According to r²SCAN+rVV10, La2AsBr2 in P-3m1, #164 has a fraction of daylight transmitted by a 10-nm-thick film of 79 %, a hyperbolic bandwidth of 0.96 eV and an absorptive part ε$_2$ of the interband dielectric function averaged from 800 to 2500 nm of 0.87.
According to r²SCAN+rVV10, Ra4PoI5 in Immm has a fraction of daylight transmitted by a 10-nm-thick film of 95 %, a hyperbolic bandwidth of 0.51 eV and an absorptive part ε$_2$ of the interband dielectric function averaged from 800 to 2500 nm of 2.4.
According to r²SCAN+rVV10, Hg$_2$HfCl$_5$ in P$\bar{1}$ has a fraction of daylight transmitted by a 10-nm-thick film of 90 %, a hyperbolic bandwidth of 1.50 eV and an absorptive part ε$_2$ of the interband dielectric function averaged from 800 to 2500 nm of 0.00.
According to r²SCAN+rVV10, SrY$_5$Se$_6$ in C2/m has a fraction of daylight transmitted by a 10-nm-thick film of 83 %, a hyperbolic bandwidth of 0.00 eV and an absorptive part ε$_2$ of the interband dielectric function averaged from 800 to 2500 nm of 8.6.
At the r2SCAN level, SrLaC$_4$ in C2/m shows a fraction of daylight transmitted by a 10-nm-thick film of 95 %, a hyperbolic bandwidth of 0.11 eV and an absorptive part ε$_2$ of the interband dielectric function averaged from 800 to 2500 nm of 6.3.
At the r2SCAN level, NaHg in Cmcm shows a fraction of daylight transmitted by a 10-nm-thick film of 72 %, a hyperbolic bandwidth of 0.00 eV and an absorptive part ε$_2$ of the interband dielectric function averaged from 800 to 2500 nm of 31.
According to r2SCAN, Mg$_2$Pd$_3$Sn$_2$ in R3m has a fraction of daylight transmitted by a 10-nm-thick film of 60 %, a hyperbolic bandwidth of 0.00 eV and an absorptive part ε$_2$ of the interband dielectric function averaged from 800 to 2500 nm of 28.
At the r²SCAN+rVV10 level, Zr$_2$PS$_2$ in R$\bar{3}$m shows a fraction of daylight transmitted by a 10-nm-thick film of 58 %, a hyperbolic bandwidth of 0.51 eV and an absorptive part ε$_2$ of the interband dielectric function averaged from 800 to 2500 nm of 6.4.
According to r2SCAN, BiAlSbO$_6$ in P$\bar{3}$1c has a fraction of daylight transmitted by a 10-nm-thick film of 74 %, a hyperbolic bandwidth of 0.03 eV and an absorptive part ε$_2$ of the interband dielectric function averaged from 800 to 2500 nm of 0.40.
At the r²SCAN+rVV10 level, Y$_2$PCl$_2$ in P$\bar{3}$m1 shows a fraction of daylight transmitted by a 10-nm-thick film of 67 %, a hyperbolic bandwidth of 1.42 eV and an absorptive part ε$_2$ of the interband dielectric function averaged from 800 to 2500 nm of 0.04.